Simulation summary

ZrGeO4 (I41/a), Fe substituting for Ge, 1 in 8 by r²SCAN => net spin magnetization integrated over the cell 4 μ_B, maximum spin magnetic moment on a single atom 3.123 μ_B
rhombohedral indium monoselenide, Cr_Se (site 2 of 2), sublattice concentration 1/14 by r2SCAN+D3(BJ) => net spin magnetization integrated over the cell 4 μ_B, maximum spin magnetic moment on a single atom 4.132 μ_B
stannite copper zinc germanium sulfide, Fe_Cu, sublattice concentration 1/10 by LDA => net spin magnetization integrated over the cell 3.074 μ_B, maximum spin magnetic moment on a single atom 2.539 μ_B
chalcostibite copper antimony disulfide (Pnma), Ru_Cu, sublattice concentration 1/8 by GGA-PBEsol (remark: doubtful) => net spin magnetization integrated over the cell 0.333 μ_B, maximum spin magnetic moment on a single atom 0.149 μ_B
B1 zinc oxide, vanadium-for-Zn substitution, x_V = 12.5% by r²SCAN => net spin magnetization integrated over the cell 2.963 μ_B, maximum spin magnetic moment on a single atom 2.377 μ_B
ZrMnGa5 (P4/mmm), Pb_Ga (12-fold site), sublattice concentration 1/20 by HSE (remark: doubtful) => net spin magnetization integrated over the cell 11.1 μ_B
dipotassium diselenide (KSe) (P-62m), K_i (q = 0), 36 atoms per supercell by r²SCAN (remark: doubtful: the moment doesn't fit the electron count, so bands are partly filled on this k-mesh) => net spin magnetization integrated over the cell 0.764 μ_B, maximum spin magnetic moment on a single atom 0.043 μ_B
SiO2 (Pnnm), Ga substituting for Si, 1 in 16 by r2SCAN+D3(BJ)-ATM => net spin magnetization integrated over the cell 1 μ_B, maximum spin magnetic moment on a single atom 0.399 μ_B
BaCaMn2O5 (P4/mmm), Bi_Ca, sublattice concentration 1/4 by HSE (remark: not the ground state) => net spin magnetization integrated over the cell 33 μ_B, maximum spin magnetic moment on a single atom 3.587 μ_B
scheelite-type lutetium orthovanadate (I4_1/a), Sn_V, sublattice concentration 1/4 by GGA-PBEsol => net spin magnetization integrated over the cell 1 μ_B, maximum spin magnetic moment on a single atom 0.117 μ_B
GaAl4BN6 (P3), neutral B vacancy, 72-atom cell by LDA => net spin magnetization integrated over the cell 2.999 μ_B, maximum spin magnetic moment on a single atom 0.427 μ_B
MnPd12Au3 (P4/mmm), v_Pd (q = 0) (site 2 of 5), 32 atoms per supercell by r²SCAN (remark: doubtful) => net spin magnetization integrated over the cell 12.69 μ_B
Ba2PbB6O12 (R-3), La substituting for Ba, 1 in 4 by optB88-vdW => net spin magnetization integrated over the cell 1.001 μ_B, maximum spin magnetic moment on a single atom 0.234 μ_B